AgTcO4Br in C2/m by DFT-r2SCAN => conventional cell volume 528.9 Å³, number of formula units Z 4
Mg2FeH6 in Fm-3m by PET-OMAD-S (machine-learned potential) => unit-cell volume (36 atoms) 254.4 Å³